First-principles data

## AuBa5 (space group Cm)
r²SCAN results
5d-projected local density of states at the Fermi level per eV per barium atom: 0.48
5d-projected local density of states at the Fermi level per eV per gold atom: 0.012

## Ga3Rh2Sc3Ge (space group P-62m)
r²SCAN results
3d-projected local density of states at the Fermi level per eV per scandium atom: 0.57
4d-projected local density of states at the Fermi level per eV per rhodium atom: 0.51
4s-projected local density of states at the Fermi level per eV per gallium atom: 0.062
4p-projected local density of states at the Fermi level per eV per gallium atom: 0.35
4s-projected local density of states at the Fermi level per eV per germanium atom: 0.022
4p-projected local density of states at the Fermi level per eV per germanium atom: 0.12

## In3Y2Si (space group Pmm2)
r²SCAN results
4d-projected local density of states at the Fermi level per eV per yttrium atom: 0.63
5s-projected local density of states at the Fermi level per eV per indium atom: 0.052
5p-projected local density of states at the Fermi level per eV per indium atom: 0.20
3p-projected local density of states at the Fermi level per eV per silicon atom: 0.14

## CuNi2Mn (space group P4/mmm)
r²SCAN results
3d-projected local density of states at the Fermi level per eV per manganese atom: 0.18
3d-projected local density of states at the Fermi level per eV per nickel atom: 1.00
3d-projected local density of states at the Fermi level per eV per copper atom: 0.31

## Zn2Pt8Fe (space group C2/m)
r²SCAN results
3d-projected local density of states at the Fermi level per eV per iron atom: 1.02
5d-projected local density of states at the Fermi level per eV per platinum atom: 0.82
3d-projected local density of states at the Fermi level per eV per zinc atom: 0.013

## Cu2HgSnTe2Se2 (space group C2)
r²SCAN+rVV10 results
4p-projected local density of states at the Fermi level per eV per selenium atom: 0.013

## Mn17Y2C2 (space group P1)
r²SCAN results
4d-projected local density of states at the Fermi level per eV per yttrium atom: 0.67
3d-projected local density of states at the Fermi level per eV per manganese atom: 0.60
2p-projected local density of states at the Fermi level per eV per carbon atom: 0.15

## Mn5Ge3 (space group P63/mcm)
r²SCAN results
3d-projected local density of states at the Fermi level per eV per manganese atom: 0.48
4s-projected local density of states at the Fermi level per eV per germanium atom: 0.034
4p-projected local density of states at the Fermi level per eV per germanium atom: 0.17